Compound	Space group	System	measured	Theory	Remark	Result
Bi6IrO12 (bismuth iridium oxide)	R-3, no. 148	(11-20) slab, outermost layer Bi, subsurface O and BiO, from the bulk band edges	-	r2SCAN	-	surface electron affinity 3.94 eV
Sr6YFe(BO3)6	R-3	(11-20) surface, ending in SrO over Sr, from the bulk band edges	-	HSE06	-	surface electron affinity 1.10 eV
BiTiTaO6	P-31c	(10-12) surface, ending in 2 O over 2 O and TiTa, from the bulk band edges	-	HSE06	-	surface electron affinity 3.69 eV
ScInZnSe3 (scandium indium zinc selenide)	P2_1/m, no. 11	(010) slab, 7.8 Å film	-	r2SCAN	-	surface electron affinity 3.48 eV
Ba4HfO6	R-3c	(01-12) surface, ending in half a plane of Ba over O, from the bulk band edges	-	HSE06	-	surface electron affinity -1.40 eV
B2NSb	-	isolated sheet, +2.25% biaxial strain in its plane	-	r2SCAN	-	electron affinity 4.32 eV
ordered Ba0.25Sr0.75ZrO3 (010)	Pm, no. 6	outermost layer O, subsurface O and 2 Zr, from the bulk band edges	-	HSE06	-	surface electron affinity 1.32 eV
TlGaTe2 (thallium gallium telluride)	I4/mcm, no. 140	(100) slab, outermost layer Te, subsurface TlGa, from the bulk band edges	-	r2SCAN+rVV10	-	surface electron affinity 4.71 eV
LaInPO (01-12)	R-3m, no. 166	outermost layer In, subsurface P, from the bulk band edges	-	HSE06	-	surface electron affinity 1.98 eV
huntite CaMg3(CO3)4 (11-23)	-	outermost layer O (out of 3 O), subsurface a half-occupied layer of Mg, C, 2 O, a half-occupied layer of O, O, a half-occupied layer of C, Mg, 3 O, a half-occupied layer of O and C, from the bulk band edges	-	r2SCAN	-	surface electron affinity 1.34 eV
NiS2 (nickel sulfide)	P2_1/c, no. 14	isolated sheet, 2 layers	-	HSE06	-	surface electron affinity 4.00 eV
elpasolite K2NaCrF6 (110)	-	5.8 Å film	-	r2SCAN+rVV10	-	surface electron affinity 1.78 eV
ordered Hf0.5Zr0.5O2 (001)	I4_1/a, no. 88	outermost layer 2 O, subsurface HfZr, from the bulk band edges	-	r2SCAN	-	surface electron affinity 3.39 eV
TiVF6 (titanium vanadium fluoride)	Fm-3m, no. 225	(100) slab, outermost layer F, subsurface TiVF4, from the bulk band edges	-	HSE06	-	surface electron affinity 4.46 eV
SrCaMgSbP	Cmc21	(130) surface, ending in Ca over Mg, from the bulk band edges	-	r2SCAN+rVV10	-	surface electron affinity 2.19 eV
Rb2S5 (rubidium sulfide)	P2_12_12_1, no. 19	(001) slab, outermost layer S, subsurface RbS, from the bulk band edges	-	r2SCAN+rVV10	-	surface electron affinity 2.79 eV
C14H16N2O8Zn (010)	P-1, no. 2	outermost layer a half-occupied layer of H, subsurface O, from the bulk band edges	-	HSE06	-	surface electron affinity 3.30 eV
Ni3GeS4 (111)	C2, no. 5	outermost layer S, subsurface 3 S, from the bulk band edges	-	HSE06	-	surface electron affinity 5.04 eV
LaCuOTe (101)	P4/nmm, no. 129	outermost layer La, subsurface CuO, from the bulk band edges	-	HSE06	-	surface electron affinity 0.97 eV
inverse spinel Zn2SnO4 (001)	P4_122, no. 91	outermost layer a half-occupied layer of Zn, subsurface ZnSnO4, from the bulk band edges	Zn2SnO4 (Fd-3m): surface electron affinity = 4.1 eV	HSE06	-	surface electron affinity 4.08 eV
InAl2P2As (010)	Cm, no. 8	10.0 Å film	-	PBEsol	-	surface electron affinity 4.50 eV
Rb2ZnI4 (rubidium zinc iodide)	P2_1/m, no. 11	(010) slab, outermost layer I, subsurface Rb2ZnI2, from the bulk band edges	-	HSE06	-	surface electron affinity 2.45 eV
BeS (beryllium sulfide)	P6_3mc, no. 186	(11-20) slab, outermost layer BeS, subsurface BeS, from the bulk band edges	-	r2SCAN	-	surface electron affinity 3.00 eV
KDy(CO3)2 (110)	C2/c, no. 15	outermost layer O, subsurface K, from the bulk band edges	-	HSE06	4f levels left out	surface electron affinity 1.77 eV
ZnAlON (010)	Pmc2_1, no. 26	outermost layer O, subsurface Al, from the bulk band edges	-	HSE06	-	surface electron affinity 2.89 eV
chalcopyrite AgAlS2 (110)	-	outermost layer S, subsurface AgAl, from the bulk band edges	-	r2SCAN	-	surface electron affinity 3.88 eV
Dy3CuGeS7 (10-10)	P6_3, no. 173	outermost layer S, subsurface S and Dy, from the bulk band edges	-	HSE06	4f levels left out	surface electron affinity 3.43 eV
SnZrBr6 (tin zirconium bromide)	R-3, no. 148	(11-20) slab, 13.6 Å film	-	rMS-RPBEl	doubtful: the cells may differ in a second way, such as a distortion that only some of them made, so their differences needn't come from the stated change	surface electron affinity 4.16 eV
PbSO3	P21/m	(010) surface, 5.3 Å film	-	revTPSS	-	surface electron affinity 2.61 eV
YAgTe2 (yttrium silver telluride)	P-42_1m, no. 113	(100) slab, outermost layer Te, subsurface YAg, from the bulk band edges	-	r2SCAN+rVV10	-	surface electron affinity 4.58 eV
stannite-type Cu2CoSiS4 (001)	-	outermost layer a half-occupied layer of Cu, subsurface 2 S, from the bulk band edges	-	r2SCAN	-	surface electron affinity 4.27 eV
Nd3CuSnS7 (neodymium copper tin sulfide)	P6_3, no. 173	(11-20) slab, outermost layer a half-occupied layer of Cu2Sn2S2, subsurface 2 S, from the bulk band edges	-	HSE06	4f levels left out	surface electron affinity 3.43 eV